Simulation summary

La$_{2}$Rh$_{5}$B$_{4}$ [Fmmm, no. 69] | r²SCAN | plasma frequency: 2.7 eV | rms Fermi velocity: 0.34 ×10⁶ m/s | D(E$_{F}$) including both spins: 0.35 per eV per atom | electron–phonon mass-enhancement parameter λ: 0.35 | electron–phonon transport coupling constant λ$_{tr}$: 0.34 | phonon energy at which the cumulative transport electron-phonon coupling reaches half its total: 16 meV
V2O3F3 [P1] | HSE06 | largest sphere-integrated V moment magnitude: 0.75 μ_B | largest sphere-integrated O moment magnitude: 0.13 μ_B
TlRh(CO$_{3}$)$_{2}$ [R$\bar{3}$, no. 148] | r²SCAN | oxygen electric field gradient (V$_{zz}$): 12.4 ×10²¹ V/m² | (V$_{xx}$ − V$_{yy}$)/V$_{zz}$ at the O site: 0.94 | O quadrupolar coupling constant C$_{Q}$ (absolute value): 7.70 MHz | position of the highest-frequency peak in the oxygen NQR spectrum: 2.06 MHz
FeSn4 [P4/mmm] | r²SCAN | iron electric field gradient (V$_{zz}$): 0.47 ×10²¹ V/m² | (V$_{xx}$ − V$_{yy}$)/V$_{zz}$ at the Fe site: 0.00 | tin electric field gradient (V$_{zz}$): -6.42 ×10²¹ V/m² | (V$_{xx}$ − V$_{yy}$)/V$_{zz}$ at the Sn site: 0.45
tetragonal CdSiAs$_{2}$ (110) with a cubic Ge (110) overlayer | r2SCAN+rVV10 | work of separation W$_{sep}$: 1.90 J m-2 | minimum atom–atom separation across the interface: 2.42 Å | interface dipole: 0.24 eV
CaHf$_{2}$Ir$_{3}$ [P4/mmm, no. 123] | r²SCAN | L*: 74 | CIELAB a*: 6 | b* value: 15 | C* (CIELAB color): 16
Pb8Ti7GeO24 [Pm-3m] | HSE06 | calculated electronic band gap: 2.71 eV
Cr$_{6}$AlSi [Pm$\bar{3}$, no. 200] | r²SCAN | L*: 79 | CIELAB a*: 2 | b* value: -2 | C* (CIELAB color): 2